Calculated properties

With r2SCAN, we obtain for Rb2PbUO6 (space group Fm-3m) a m*_DOS (electrons) of 10 m_0, an effective density of states in the conduction band at 300 K of 8e+20 per cm³, an energy offset of the second conduction band from the first of 0.05 eV, a hole mass of 1.7 m_0, a mdh* of 13 m_0 and a hole effective density of states (Nv) at 300 K of 1.2e+21 per cm³.
With r2SCAN, we obtain for MgSO4·H2O (space group C2/c) an elastic stiffness C46 of 5.3 GPa.
Calculations on a film of Nb3Sn(100) [Pm-3n] on Al2O3(11-23) [R-3c] with r2SCAN+rVV10 with HSE06 band edges (remark: this method failed a lab check: a barrier's change between two metals on one substrate) yield a Schottky barrier Φn of 3.66 eV and a Schottky barrier Φp of 4.54 eV.
With HSE06, we obtain for Sc4N2S3 (space group C2/m) a computed E_gap of 2.4 eV.
With PBEsol, we obtain for UCo4In (space group F-43m) (remark: doubtful) a net magnetic moment μ of 0.1 μ_B/atom.
Calculations on conduction electrons in BaSrZnP2 (space group Cmc2_1) with HSE06 with spin–orbit coupling yield a S (300 K, doping 1e+18 cm⁻³) of -396 μV/K, a S (300 K, doping 1e+19 cm⁻³) of -207 μV/K and a S (300 K, doping 1e+20 cm⁻³) of -70 μV/K.
Calculations on Ta5W4Mn (space group P4/mmm) with r2SCAN yield a resistivity × MFP, worst axis of 13.5 ×10⁻¹⁶ Ω m².
With PBE0, we obtain for hafnium substituting for aluminum complexed with silicon substituting for aluminum in α-Al2O3 (space group R-3c) a transition level ε(+2/0) measured from the VBM of 5.85 eV and a transition level ε(0/−2) measured from the VBM of 7.76 eV.
With r2SCAN, we obtain for PdCu2Au (space group Pmmn) a CIELAB lightness L* of 83, a CIELAB a* (+ red, − green) of 0.00, a CIE b* of 6 and a CIELAB chroma C* of 6.
Calculations on Zr2Fe2GeSiC (space group Cm) with r2SCAN yield a 4p orbital population per Ge atom (occupied states) of 3.1, a mean energy of the filled germanium 4p states measured from the Fermi level of -3.95 eV, a 3p orbital population per Si atom (occupied states) of 3.0, a mean energy of the filled silicon 3p states measured from the Fermi level of -3.97 eV, a 2p orbital population per C atom (occupied states) of 3.4 and a mean energy of the filled carbon 2p states measured from the Fermi level of -4.28 eV.
Calculations on La4Y2O9 (space group P-3m1) with MACE-MPA-0 (machine-learned potential) yield a lowest zone-center optical phonon frequency (negative if imaginary) of 48.25 cm-1.
Calculations on the (0 0 1) facet of Bi3SbTe6 (space group P2_1/m) with r2SCAN+rVV10 yield a surface energy σ of 0.2 J/m2.
Calculations on AgSc2In (space group P4/mmm) (cell parameters taken from MgSc2In) with PBEsol yield a lowest zone-center optical phonon frequency (negative if imaginary) of 72.97 cm-1.
With r2SCAN with HSE06 band edges, we obtain for the interface between Nb6C5 and Si(111) (remark: this method failed its lab check) a Schottky barrier Φn of 0.44 eV and a Schottky barrier Φp of 0.68 eV.
Calculations on P substituting for As (next to 6 Os and 3 Zr) in ZrOsAs (space group P31m) (1 in 9) with LDA (remark: doubtful: the cell's symmetry or starting geometry may have kept it from a lower structure) yield an electronic DOS in a window of about ±0.4 eV centered on the Fermi energy of 0.498 states/eV per atom.
With r2SCAN+rVV10, we obtain for Mn4SnTe8 (space group R-3m) a net magnetization of 0.43 T and a spin polarisation at the Fermi level of 87 %.
Calculations on a SrHCl(001) [P4/nmm]/Ba2CaWO6(001) [I4/m] heterostructure with r2SCAN+rVV10 with HSE06 band edges yield a valence band offset of SrHCl with respect to Ba2CaWO6 of 0.303 eV and a conduction band offset of SrHCl with respect to Ba2CaWO6 of 1.10 eV.
Calculations on Bi2Sb2S3 (space group R-3m) with r2SCAN+rVV10 yield a net magnetic moment μ of 0.0 μ_B/atom.
Calculations on LiLuSe2 (space group R-3m) with r2SCAN yield a ΔE(VB1–VB2) of 0.00 eV.
Calculations on V2Sn (space group I4/mmm) with r2SCAN yield a bulk/shear modulus ratio of 1.33, a longitudinal speed of sound of 5.57 km/s, a transverse sound velocity of 3.41 km/s, a mean acoustic wave velocity of 3.76 km/s, a TD of 441 K and a minimum phonon thermal conductivity of 1.1 W m-1 K-1.
Calculations on Co2PtSe6 (space group C2/m) with r2SCAN+rVV10 yield a resistivity × MFP, worst axis of 77.4 ×10⁻¹⁶ Ω m².
With r2SCAN+rVV10, we obtain for ScBO3(10-11) [R-3c] with a Mo2C(010) [Pbcn] overlayer (remark: this method failed a lab check: work of separation) an ideal work of separation of 1.61 J/m2.
Calculations on Co8NiSi4B2 (space group I-42m) with r2SCAN with spin–orbit coupling yield an orbital moment of Co for c-axis magnetisation of 0.021 Bohr magnetons.
Calculations on the (0 0 1) facet of YTiRuSi2 (space group I-4m2) (terminated by a half layer of Y over Si) with r2SCAN yield a mean tensile surface stress (τ11 + τ22)/2 of 1.3 N/m.
With r2SCAN with spin–orbit coupling, we obtain for LaSc2Co9 (space group R-3m) a MCA constant of 1.53 MJ/m³, an E_MAE of 0.18 meV per magnetic atom, a μ₀H_a of 4.7 T, a κ (magnetic hardness) of 1.68, a theoretical (BH)_max of 135 kJ/m³ and a spin magnetization of 0.82 T.
Calculations on HfZrBiP (space group P-3m1) with r2SCAN yield a 6p orbital population per Bi atom (occupied states) of 3.6, a mean energy of the filled bismuth 6p states measured from the Fermi level of -2.79 eV, a 3p orbital population per P atom (occupied states) of 3.7 and a mean energy of the filled phosphorus 3p states measured from the Fermi level of -4.27 eV.
With r2SCAN, we obtain for Mn2CoIn (space group Imm2) a 3d orbital population per Mn atom (occupied states) of 5.6, a mean energy of the filled manganese 3d states measured from the Fermi level of -2.99 eV, a 3d orbital population per Co atom (occupied states) of 7.8, a mean energy of the filled cobalt 3d states measured from the Fermi level of -2.24 eV, a 5s orbital population per In atom (occupied states) of 1.3 and a mean energy of the filled indium 5s states measured from the Fermi level of -6.69 eV.
Calculations on tetradymite (Bi2Te2S) (space group R-3m) with r2SCAN with spin–orbit coupling (remark: The undoped crystal's own electrons and holes change the coefficient by 10 μV/K or more up to 10¹⁸ per cm³ at 300 K, up to 10¹⁹ at 600 K and up to 10²⁰ at 900 K, and the second set's often at heavier doping and lower temperature too. Those values, of which some even have their sign reversed, hang on the gap, and on giving electrons and holes the same relaxation time. r2SCAN usually makes a gap too narrow. HSE06 gives these bands a gap of 0.18 eV) yield a Seebeck coefficient Sa of the undoped material at 300 K of -176 μV/K, an intrinsic Seebeck coefficient along the c axis at 300 K of 168 μV/K, an intrinsic Seebeck coefficient along the c axis at 600 K of 217 μV/K and an intrinsic Seebeck coefficient along the c axis at 900 K of 239 μV/K.
With r2SCAN, we obtain for RhPd3As2 (space group Ibam) an ε2 at 0.5 eV excluding the intraband (Drude) term of 26, an ε2 at 0.75 eV excluding the intraband (Drude) term of 19, an ε2 at 1 eV excluding the intraband (Drude) term of 22, an ε2 at 1.25 eV excluding the intraband (Drude) term of 25, an ε2 at 1.5 eV excluding the intraband (Drude) term of 34 and an ε2 at 2 eV excluding the intraband (Drude) term of 17.
With r2SCAN, we obtain for YRhGa (space group Pnma) a R at λ = 450 nm of 49 %, a R at λ = 550 nm of 51 %, a R at λ = 633 nm of 49 % and a R at λ = 650 nm of 50 %.
Calculations on Li4CuBr5 (space group R3m) with r2SCAN yield a lowest zone-center optical phonon frequency (negative if imaginary) of 22.80 cm-1, an orientationally averaged electronic relative permittivity εr,∞ of 3.027, a mean long-wavelength refractive index of 1.740 and a birefringence (ne − no) of -0.048.
Calculations on CaScPt (space group P4/nmm) with r2SCAN yield a density of states at the Fermi level with spin-orbit coupling of 1.00 per eV per atom and a cohesive energy with SOC of 4.67 eV/atom.